Simulation summary

According to r²SCAN+rVV10, P63/mcm Ti5Si3(0001) on Pmn21 Cu3PSe4(010) (remark: this method failed a lab check: work of separation) has a work per unit area to separate the interface into two free surfaces of 3.09 J m-2. According to r²SCAN+rVV10, PbO(100) [Pbcm]/CdSe(110) [F-43m] has a work per unit area to separate the interface into two free surfaces of 0.24 J m-2, a minimum distance across the interface d<sub>min</sub> of 3.65 Å and an interface dipole Δ of -0.26 eV. At the r²SCAN+rVV10 level, Mo<sub>3</sub>Ge(100) [Pm-3n]/Cu(100) [Fm-3m] shows a work per unit area to separate the interface into two free surfaces of 3.68 J m-2, a minimum distance across the interface d<sub>min</sub> of 2.44 Å and a V<sub>CPD</sub> of -0.00112 eV. At the r²SCAN+rVV10 level, ZnTe(110) [F-43m]/Ba<sub>2</sub>TiO<sub>4</sub>(10-1) [P2<sub>1</sub>/c] shows a work per unit area to separate the interface into two free surfaces of 0.79 J m-2, a minimum distance across the interface d<sub>min</sub> of 1.91 Å and an interface dipole Δ of 1.82 eV. At the r²SCAN+rVV10 level, HoAuSn(110) [F-43m]/Ba<sub>3</sub>V<sub>2</sub>O<sub>8</sub>(01-12) [R-3m] shows a work per unit area to separate the interface into two free surfaces of 1.05 J m-2, a minimum distance across the interface d<sub>min</sub> of 2.20 Å and an interface dipole Δ of 1.66 eV. At the r²SCAN+rVV10 level, Ca<sub>4</sub>Sb<sub>2</sub>O(001) [I4/mmm]/RbBr(100) [Fm-3m], lattice match 2 shows a work per unit area to separate the interface into two free surfaces of 0.247 J m-2, a minimum distance across the interface d<sub>min</sub> of 3.29 Å and an interface dipole Δ of 0.871 eV. At the r²SCAN+rVV10 level, MoO<sub>2</sub>(010) [P2<sub>1</sub>/c]/Ru(0001) [P6<sub>3</sub>/mmc] shows a work per unit area to separate the interface into two free surfaces of 2.53 J m-2, a minimum distance across the interface d<sub>min</sub> of 1.99 Å and a V<sub>CPD</sub> of 1.07 eV. At the r²SCAN+rVV10 level, P63/mmc PtSb(10-10) on P63/mmc Hf(0001) shows a work per unit area to separate the interface into two free surfaces of 3.29 J m-2, a minimum distance across the interface d<sub>min</sub> of 2.65 Å and a V<sub>CPD</sub> of 0.0304 eV.